r2SCAN gives ZnSnSbP (No. 9) a Fröhlich polaron binding energy Ep (hole) of 3 meV and an electron polaron binding energy (Fröhlich model) of 1 meV.
r2SCAN gives AgIn₅Te₄Se₄ (No. 111) (remark: By 300 K the gap moves by over half of itself, which is too much for a theory of second order) a Fröhlich polaron binding energy Ep (hole) of 20 meV and an electron polaron binding energy (Fröhlich model) of 6 meV.
r2SCAN gives Al6Ge5 (R-3c) a Fröhlich polaron binding energy Ep (hole) of 4 meV and an electron polaron binding energy (Fröhlich model) of 3 meV.